Simulation summary

| Crystal | Space group | Case | Method | Result |
|---|---|---|---|---|
| Mg3Rh2PdSn3 | P-62m | - | r²SCAN | average QTAIM charge of Mg 1.59 e; average QTAIM charge of Rh -1.22 e; average QTAIM charge of Pd -1.84 e; average QTAIM charge of Sn -0.16 e |
| Cs3BaPb2Po(CO3)2F3 | P3m1 | - | HSE06 with spin-orbit coupling | spin splitting at the bottom of the conduction band with the HSE06 hybrid functional 1363 meV; HSE06+SOC band gap 0.20 eV; valence-band-edge spin splitting calculated with HSE06 817 meV; offset of the smallest direct gap above the band gap from the HSE06 hybrid functional with spin-orbit interaction 0.00 eV; valley splitting Δv of the valence band edge at the HSE06 level 817 meV |
| Zn3SeS2 | Cc | - | PBEsol | ⟨ε∞⟩ 6.524; long-wavelength refractive index n∞ averaged over polarisation directions 2.554 |
| SrLaGaO4 | I4mm | Li on Sr's site, in the growth that favours it most | r2SCAN with HSE06 band edges | energy of defect formation with the Fermi level at the gap centre 1.09 eV |
| LaCrTiO6 | P-31c | - | r2SCAN+U | energy above the convex hull 115 meV/atom; ρ 4.89 g/cc |
| ammonium tin tribromide (NH4SnBr3) | R3 | - | r2SCAN+rVV10 | V/N 22 Å³/atom |
| Ag2Sc2ZrS6 | P-31m | 300 K | r²SCAN | percentage ratio of third-order to harmonic forces under classical thermal sampling 20; percent of heat-carrying phonon scattering due to four-phonon processes 25; percentage contribution of tunneling to thermal conductivity 31 |
| C6H6ClN5 | P21 | - | r2SCAN+rVV10 shifted to the HSE06 gap | zero-frequency electronic refractive index 1.80; clamped-ion dielectric permittivity ε(∞) 3.23; real refractive index (589 nm) 1.85; static electronic birefringence 0.320; 589 nm birefringence 0.361; V-number 20 |
| Pd6Pt3Al | P21/m | - | r²SCAN | ρ × λ (worst axis) 12.9 ×10⁻¹⁶ Ω m² |
| La3Pt2Zn2Ge4 | Immm | - | r²SCAN | V/N 21 Å³/atom |
| FeCo7 | Pmmm | - | r²SCAN | DOS within ~0.2 eV of EF 0.619 states/eV per atom; spin polarisation of the electronic states near the Fermi level -62.04 %; maximum local spin moment 2.853 μ_B |
| C24H22O4 | P-1 | - | r2SCAN+rVV10 | ratio of bulk to shear moduli (K/G) 2.57; speed of longitudinal sound waves 3.97 km/s; shear wave velocity 2.01 km/s; average acoustic velocity 2.25 km/s; Debye temperature (ΘD) 326 K; minimum lattice thermal conductivity κ_min 1.1 W/(m·K) |